First-principles data

langasite Ba3Fe3NbSi2O14 by r2SCAN+U => electron effective mass m* 12.00 m_0